Computed values

LDA predicts that ordered In0.5Ga0.5O in No. 194 has a volume of the conventional unit cell of 98.50 Å³ and a number of atoms in the cell of 8.

r2SCAN+U+rVV10 gives MnBF5 in No. 82 a volume of the conventional unit cell of 163.7 Å³ and a number of formula units Z of 2.